DFT results

K4Pa3UO12 (potassium protactinium uranium oxide) (Im-3m); r2SCAN shifted to the HSE06 gap; optical absorption edge at 10 μm⁻¹ (direct transitions only) 6.20 eV; direct contribution to the absorption coefficient at 589 nm 0.00 per μm; η_max of an ideal 0.5 μm thick solar cell (direct transitions only) 0.0 %
YTlSe2 (yttrium thallium selenide) (R-3m), in the ScTlSe2 lattice; PBEsol; arithmetic mean of the Voigt and Reuss shear moduli 33.96 GPa; E_Hill 87.29 GPa; elastic constant C11 107.6 GPa; elastic constant C12 35.77 GPa; elastic constant C13 51.89 GPa
Sc6Sn2ON (Fm-3m); r2SCAN; main component V_zz of the EFG tensor at N 0.00 ×10²¹ V/m²
TiNb2Sb (titanium niobium antimonide) (Ama2); r2SCAN; CIELAB lightness 80; CIELAB a* -1; CIE b* 2; C* 3
Ga(SO4)F (P-1); r2SCAN; C11 154 GPa; C12 27.0 GPa; C13 48.7 GPa; C22 128 GPa; C23 36.0 GPa; C33 163 GPa
Li2Ba3NpO6 (lithium barium neptunium oxide) (C2/m); HSE06; calculated smallest valence-to-conduction band separation at the same k-point 0.44 eV
Cs2K2CdSb2 (cesium potassium cadmium antimonide) (R-3m); r2SCAN+rVV10; electron effective mass m* 0.29 m_0
ZrSnO4 (I41/a), electrons; r2SCAN + SOC; max. power factor/τ (Seebeck magnitude ≥ 100 μV/K, T = 300 K) 2.9 ×10¹⁰ W/(m K² s); max. power factor/τ (Seebeck magnitude ≥ 100 μV/K, T = 600 K) 7.9 ×10¹⁰ W/(m K² s)